{"formula": "LaCrO4F", "sg": "C2/m", "xc": "r2SCAN", "highest phonon frequency [cm-1]": 1059, "highest longitudinal phonon frequency at gamma [cm-1]": 1059, "mean phonon frequency [cm-1]": 358, "Debye temperature of the mean phonon frequency [K]": 687, "widest phonon gap [cm-1]": 350, "zero point energy [meV/atom]": 66.6}
{"formula": "C14H18BrNO3", "sg": "P-1", "xc": "r²SCAN+rVV10", "field gradient Vzz (N) [×10²¹ V/m²]": -9.67, "field gradient's asymmetry (N)": 0.28, "quadrupole coupling size (N) [MHz]": 4.78, "highest NQR line (N) [MHz]": 3.92, "field gradient Vzz (Br) [×10²¹ V/m²]": 72.5, "field gradient's asymmetry (Br)": 0.05}